DFT results

crystal  space group  system  method  chemical isomer shift of Ru relative to ruthenium metal [mm/s]  eQV_zz(Ru) [mm/s]  Vzz(Ru) [×10²¹ V/m²]  EFG asymmetry (Ru)
trigonal YbRu₂O₆  P-31m  99Ru nuclear gamma resonance (NGR) spectrum  DFT (r2SCAN)  -0.09  -0.23  -3.01  0.27